First-principles data

formula & symmetry & case & method & volume per atom [Å³ per atom] \\
\hline
C13H16I2N4O & P-1 & - & r²SCAN+rVV10 & 11.0 \\
ZnAgPd2 & Fm-3m & 12 GPa & r²SCAN & 14.1 \\
V2TaC & Cmcm & - & vdW-DF3-opt2 & 11.7 \\
ZnPt12Ni3 & P4/mmm & - & r²SCAN & 14.4 \\
H6O2ICl & R3m & - & r²SCAN+D3(BJ) & 13.8 \\
Hg2GeTe4 & I-42m & - & MACE-MPA-0 (machine-learned potential) & 36.4 \\
InAgSTe & I212121 & - & GGA-PBEsol & 28.0 \\
Al7Ga4Pu3 & C2/m & - & r²SCAN & 18.9 \\